Q: What does Boltzmann equation in r2SCAN, with O's mass set to 70 give for Sr$_6$ZrO$_8$ [#225] (temperature: 520, mass of: O, mass: 70.0)?
A: The average lattice thermal conductivity at 520 K (BTE, r2SCAN) with the atomic mass of one element changed is 2.22 W/(m·K), the largest principal value of the r2SCAN BTE lattice thermal conductivity tensor at 520 K with the mass of one element artificially altered is 2.22 W/(m·K), the smallest principal component of the lattice thermal conductivity tensor at 520 K from the Boltzmann transport equation with r²SCAN and a modified mass for one element is 2.22 W/(m·K), the κ$_L$,max/κ$_L$,min at 520 K (r²SCAN, BTE, mass of one element modified) is 1.00, the isotopically pure average lattice thermal conductivity at 520 K (r2SCAN, BTE, one element's mass changed) is 2.22 W/(m·K) and the average phonon linewidth-to-frequency ratio at 520 K from the r2SCAN Boltzmann transport equation with the mass of one element modified is 3.20 %.